DFT results

formula & space group & functional & result \\
\hline
HfTaSe4 & P-3m1 & vdW-DF3-opt2 & unit cell volume 276.9 Å³; number of formula units Z 2; volume per atom 23.08 Å³ \\
zinc-blende aluminium phosphide & F-43m, #216 & MACE-MPA-0 (machine-learned potential) & unit cell volume (8 atoms) 165.4 Å³ \\
rock-salt silver(I) chloride & Fm-3m, #225 & SCAN & cell volume 168.7 Å³; number of atoms in the cell 8; volume per atom 21.09 Å³ \\
orthorhombic bismuth indate (BiInO3) & Pcca, #54 & r2SCAN & unit-cell volume (20 atoms) 312.2 Å³; volume per atom 15.61 Å³ \\